Simulation summary

- NbBiNa2O6 (P2_1/c), (001) facet: r2SCAN meta-GGA surface energy γ 1.1 J/m^2
- NaO (P6_3/mmc), (11-20) facet, 9.2 Å film: r2SCAN meta-GGA surface energy γ 0.8 J/m^2
- Al2KGeAs (P2/m), (11-1) facet: r2SCAN+rVV10 surface energy γ 0.6 J/m^2
- ZrCuS2 (P3m1), (01-11) facet: r2SCAN meta-GGA surface energy γ 0.4 J/m^2